First-principles data

According to r2SCANh, Zn2SnS4 in I-42m has a volume of the unit cell (Z = 2) of 315.1 Å³.
According to r2SCAN, K2PtSb2 in Cmcm, No. 63 has a cell volume V of 663.2 Å³ and a number of formula units Z of 4.
According to PET-OMAD-S (machine-learned potential), TaWGe2Si2 in Cmmm, No. 65 has a volume of the conventional unit cell (12 atoms) of 175.5 Å³.
According to PBEsol, HgGa2O2Se2 in P1, No. 1 has a conventional cell volume of 137.8 Å³, a number of atoms in the cell of 7 and a volume per atom of 19.68 Å³.